Calculated properties

* Y3Fe5O12 (Ia-3d): r²SCANh T<sub>Debye</sub> 570 K [experiment: Debye temperature 562 K (garnet, from elastic constants)]
* V4O7 (P-1): r²SCAN0 T<sub>Debye</sub> 726 K [experiment: Debye temperature 729 K]